Computed values

Compound	Symmetry	Theory	Result
Sc3Ir7Si4	C2/m	r2SCAN	N(EF) with SOC 0.31 per eV per atom; cohesive energy with SOC 6.41 eV/atom
orthorhombic CuTe (001)/hexagonal Co (10-10) junction	-	r2SCAN+rVV10	work of separation per unit area 1.48 J/m²; shortest interatomic distance across the interface 2.60 Å; work function of CuTe minus that of Co 0.00 eV